Compound & Symmetry & Theory & Remark & Result \\
\hline
hexagonal AgBaP & P-6m2 & DFT-r2SCAN & - & unit cell volume (3 atoms) 78.51 Å³; volume per atom 26.17 Å³ \\
CuIn2PS2 & I-4m2 & DFT-r2SCAN & - & unit cell volume 272.5 Å³; number of atoms in the cell 12; volume per atom 22.71 Å³ \\
cubic Zn6MgSr12 & Im-3 & DFT-r2SCAN & - & unit cell volume 1470 Å³; number of atoms in the cell 38 \\
Ti2V2AlN3 & P63mc & GFN1-xTB (tight binding) & - & unit cell volume (Z = 2) 150.6 Å³; volume per atom 9.413 Å³ \\
trigonal MnCa2Te3 & P-3m1 & DFT-r2SCAN & - & unit cell volume 179.3 Å³; number of atoms in the cell 6 \\
Cd(SH)Cl & P63mc & r2SCAN+rVV10 & - & unit cell volume 161.0 Å³; number of formula units Z 2 \\
rhombohedral VTi2ScO6 & R3 & DFT-PBEsol & doubtful & unit cell volume (hexagonal axes) 313.8 Å³; number of formula units Z 3; volume per atom 10.46 Å³ \\
tetragonal AuCuCs2Cl2Br4 & I4/mmm & DFT-r2SCAN & - & unit cell volume 631.6 Å³; number of formula units Z 2 \\
hexagonal In3AuPt2Gd3 & P-62m & DFT-PBEsol & - & unit cell volume (Z = 1) 196.2 Å³ \\
rhombohedral Al3ZnLa2 & R-3m & DFT-r2SCAN & - & unit cell volume (hexagonal axes) 394.8 Å³; number of formula units Z 3 \\
Ca4Zn3F14 & P-62m & DFT-r2SCAN & - & unit cell volume 249.9 Å³; number of formula units Z 1 \\
rhombohedral Be2MgS3 & R3m & DFT-HSE06 & - & unit cell volume (hexagonal axes, Z = 3) 287.6 Å³ \\